According to r2SCAN meta-GGA, MgHg3As16 (P21) has a unit cell volume of 1005 Å³ and a number of formula units Z of 2. According to r2SCAN+rVV10, Cs2NaTaTe4 (C2/c) has a unit cell volume of 1396 Å³ and a number of atoms in the cell of 32. According to r2SCAN meta-GGA, Cd2GeSe4 (I-42m) has a unit cell volume (14 atoms) of 402.0 Å³ and a volume per atom of 28.72 Å³. According to DFT (PBEsol), La3NPSb (P21/m) has a unit cell volume (Z = 2) of 350.8 Å³. At the r2SCAN meta-GGA level, Ti2Nb3S2 (I4/mmm) shows a unit cell volume (14 atoms) of 241.4 Å³ and a volume per atom of 17.24 Å³. At the DFT (PBE) level, phenacite-type germanium(IV) nitride shows a unit cell volume of 182.2 Å³ and a number of atoms in the cell of 14. At the SevenNet-0 (machine-learned potential) level, Ca5RhPd4 (P4/mmm) shows a unit cell volume of 217.3 Å³, a number of formula units Z of 1 and a volume per atom of 21.73 Å³. At the r2SCAN+D4 level, (AsBr2Cl2)(BrCl2) (Cmm2) shows a unit cell volume of 1074 Å³ and a number of formula units Z of 4.